DFT results

- Mn2SnTe4 (Pnma, No. 62): r2SCAN+rVV10 cell volume 849.0 Å³, number of atoms in the cell 28
- K2Fe2Cr3O9 (P-3m1): r2SCAN+U unit cell volume (16 atoms) 207.4 Å³
- NaMnCrO4 (Imma, No. 74): r2SCAN+U cell volume V 300.7 Å³, number of atoms in the cell 28
- CdS (P3m1, No. 156): r2SCAN volume of the unit cell 406.3 Å³, number of atoms in the cell 16
- TiMoS4 (Cm, No. 8): optB88-vdW volume of the conventional unit cell (12 atoms) 224.2 Å³
- HgAlInSe4 (I-4, No. 82): PBEsol unit cell volume 379.9 Å³, number of formula units Z 2, volume per atom 27.13 Å³
- InGa3AlN5 (Cm): GFN1-xTB (tight binding) volume of the conventional unit cell (20 atoms) 270.6 Å³
- PbCrF4 (P4/mbm, No. 127): r2SCAN+U unit-cell volume 182.2 Å³, number of atoms in the cell 12
- Hg2SnPbS2 (Pm, No. 6): SCAN+rVV10 (remark: doubtful: this method may have relaxed the cell to another structure than the given one) unit cell volume (Z = 1) 163.3 Å³
- CuPt-ordered InAs0.5Sb0.5: PBE+D3 cell volume (hexagonal axes) 390.4 Å³, number of atoms in the cell 12
- Hf3STe3Se2 (P1, No. 1): LDA unit cell volume (Z = 1) 232.3 Å³
- Ni2Zn2Ge (P-3m1): HSE06 unit-cell volume 68.17 Å³, number of formula units Z 1